Calculated properties

wurtzite beryllium selenide by r²SCAN+rVV10 => volume of the conventional unit cell 68.68 Å³, number of formula units Z 2, volume per atom 17.17 Å³
Co3Fe2Mn [P4/mmm] by MEAM (force field) => volume of the conventional unit cell 69.33 Å³, number of atoms in the cell 6
CSi2Ti6 [P-62m] by HSE12s => volume of the conventional unit cell (Z = 1) 124.5 Å³
Al2P4SiZn [I-42m] by GGA-PBEsol => volume of the conventional unit cell 313.5 Å³, number of atoms in the cell 16